DFT results

Formula, Space group, Case, Theory, Remark, Result
calcium vanadium fluoride (CaVF4), No. 109, -, r²SCAN+U, -, B/G ratio 3.54; compressional wave velocity 6.02 km/s; shear wave velocity 2.73 km/s; v_m 3.08 km/s; Debye temp. 379 K; minimum lattice thermal conductivity 1.1 W/mK
calcium indium arsenide (CaIn2As2), No. 166, -, HSE06 with spin–orbit coupling, -, intrinsic Seebeck coefficient at 300 K with DOS scattering -700 uV/K; intrinsic Seebeck coefficient at 600 K with DOS scattering -346 uV/K; intrinsic Seebeck coefficient at 900 K with DOS scattering -200 uV/K
strontium gold antimonide (Sr2AuSb), No. 225, -, r²SCAN with spin–orbit coupling, "The undoped crystal's own electrons and holes change the coefficient by 10 μV/K or more up to 10¹⁸ per cm³ at 600 K and up to 10¹⁹ at 900 K, and the second set's often at heavier doping and lower temperature too. Those values hang on the gap, and on giving electrons and holes the same relaxation time. r2SCAN usually makes a gap too narrow. HSE06 gives these bands a gap of 0.70 eV", undoped conductivity σ divided by scattering time τ at 600 K 0.024 ×10¹⁸ per Ω m s; undoped conductivity σ divided by scattering time τ at 900 K 0.45 ×10¹⁸ per Ω m s
wurtzite aluminium antimonide, -, -, r²SCAN+rVV10 with HSE06 band edges, -, Fermi-level limit for hole doping measured upward from the top of the valence band -0.72 eV; n-type pinning energy below the conduction band minimum -0.02 eV
NbSb2(20-1) on a ZrMo2(110) substrate, -, -, r²SCAN+rVV10, -, work of separation (WoS) 3.11 J/m²; shortest nearest-neighbor distance across the interface 2.72 Å; contact potential difference (CPD) 0.852 eV
Ba3Rh2Zn4 intermetallic, No. 12, -, r2SCAN, -, Re ε_r at 633 nm wavelength -3.4; imaginary part of the dielectric constant at a wavelength of 633 nm 16
Pt3Si, C2/m, -, r²SCAN with spin–orbit coupling, "The undoped crystal's own electrons and holes change the coefficient by 10 μV/K or more up to 10²¹ per cm³ at 300 K, up to 10²¹ at 600 K and up to 10²¹ at 900 K, and the second set's often at heavier doping and lower temperature too. Those values hang on the overlap, and on giving electrons and holes the same relaxation time", "σ/τ (undoped, best-conducting axis, 300 K) 90 ×10¹⁸ per Ω m s; σ/τ (undoped, best-conducting axis, 600 K) 99 ×10¹⁸ per Ω m s; σ/τ (undoped, best-conducting axis, 900 K) 110 ×10¹⁸ per Ω m s; second-largest principal value of intrinsic σ/τ at 300 K 62 ×10¹⁸ per Ω m s; second-largest principal value of intrinsic σ/τ at 600 K 71 ×10¹⁸ per Ω m s; second-largest principal value of intrinsic σ/τ at 900 K 84 ×10¹⁸ per Ω m s"
AuAsO4, No. 15, "Ge_As, in equilibrium with the phases into which the crystal would decompose", r²SCAN with HSE06 band edges, further charges may be stable, energy of defect formation with the Fermi level at the gap centre 2.17 eV
Ga2Zn intermetallic, No. 12, -, r2SCAN, -, density of states within about 0.2 eV of the Fermi energy 0.333 states/eV per atom; intraband plasma frequency ω_p (isotropic average) 11.43 eV; (ρλ)_avg over directions 6.191 10⁻¹⁶ Ω m²
magnesium beryllium sulfide (MgBeS2), No. 122, "Al_Be, in the growth that favours it most", r²SCAN with HSE06 band edges, -, defect formation energy at the valence band maximum (q = +1) -2.66 eV; defect formation energy at the valence band maximum (q = 0) 1.42 eV; defect formation energy at the valence band maximum (q = -1) 5.61 eV
Bi3AsS6, No. 11, free carriers (electrons), HSE06 with spin–orbit coupling, -, absolute Seebeck coefficient S(T = 900 K) at doping level N = 1e+18 cm⁻³ -486 uV/K; absolute Seebeck coefficient S(T = 900 K) at doping level N = 1e+19 cm⁻³ -365 uV/K; absolute Seebeck coefficient S(T = 900 K) at doping level N = 1e+20 cm⁻³ -172 uV/K; absolute Seebeck coefficient S(T = 900 K) at doping level N = 1e+21 cm⁻³ -42 uV/K
rubidium barium iridium oxide (Rb2Ba2IrO6), No. 12, -, HSE06, -, calculated band-gap energy 2.23 eV
HgGaSeCl, No. 156, -, r²SCAN+rVV10, -, electron density-of-states effective mass 0.22 mₑ; effective density of states in the conduction band at 300 K 2.5e+18 per cm³; energy offset of the second conduction band from the first 2.42 eV; m_h* 0.73 mₑ; density-of-states mass m_d* for holes 1.2 mₑ; N_V (300 K) 3.1e+19 per cm³
monoclinic GaAlO3(1 0 0) surface, No. 12, "top layer O, then AlO, from the bulk band edges", r2SCAN, -, E_vac − E_VBM 7.06 eV
AgGeF5, No. 15, hole-type charge carriers, r²SCAN with spin–orbit coupling, "The holes are so heavy that they may hop rather than move in bands, which the calculation assumes", absolute Seebeck coefficient S(T = 600 K) at doping level N = 1e+18 cm⁻³ 884 uV/K; absolute Seebeck coefficient S(T = 600 K) at doping level N = 1e+19 cm⁻³ 686 uV/K; absolute Seebeck coefficient S(T = 600 K) at doping level N = 1e+20 cm⁻³ 487 uV/K; absolute Seebeck coefficient S(T = 600 K) at doping level N = 1e+21 cm⁻³ 287 uV/K
ScMg6Zn6, Immm, -, r2SCAN, -, mean atomic volume 17.8 A^3/atom